DFT results

In5N3P2 [R-3m] by DFT-LDA (remark: doubtful: it includes the strain energy of another functional's geometry) => E_f 0.02 eV/atom